Calculated properties

At the r2SCAN level, Ga1 N4 Sc1 Y2 [Pmmm, No. 47] shows a conventional cell volume of 102.6 Å³ and a number of atoms in the cell of 8.
According to PBE, β-NiGa has a volume of the conventional unit cell of 25.01 Å³ and a number of atoms in the cell of 2.
According to N12, Ga1 Mo1 Rh6 [P4/mmm, No. 123] has a unit-cell volume of 110.6 Å³ and a number of formula units Z of 1.
According to r2SCAN, Cu3PSe4 [Pmn21] has a unit cell volume of 326.4 Å³, a number of formula units Z of 2 and a volume per atom of 20.40 Å³.
At the r2SCAN level, U2NiZnSn2 [P-6m2] (remark: doubtful) shows a cell volume V of 121.5 Å³, a number of atoms in the cell of 6 and a volume per atom of 20.25 Å³.
According to PET-OMat-S (machine-learned potential), C1 Ca2 Ge2 Os2 [C2/m, No. 12] has a unit cell volume (14 atoms) of 258.3 Å³ and a volume per atom of 18.45 Å³.
According to HSE06, Ag1 Pd1 Sc1 [Fmm2, No. 42] has a volume of the unit cell (12 atoms) of 214.4 Å³.
At the r2SCAN+rVV10 level, orthorhombic SnSe [Pnma, No. 62] shows a cell volume V of 219.0 Å³, a number of atoms in the cell of 8 and a volume per atom of 27.37 Å³.
At the PBEsol level, Mg3 S2 Se1 [P31m, No. 157] shows a conventional cell volume of 283.9 Å³ and a number of formula units Z of 2.
According to r2SCAN+rVV10, Co1 Fe2 Si1 [C2/m, No. 12] has a cell volume V (8 atoms) of 88.43 Å³.
At the LDA level, Ga1 In2 P1 Sb2 [Imm2, No. 44] shows a volume of the conventional unit cell (Z = 2) of 345.4 Å³ and a volume per atom of 28.79 Å³.
According to PBE, Ge4 Ta1 Ti1 [F222, No. 22] has a unit-cell volume (24 atoms) of 390.9 Å³.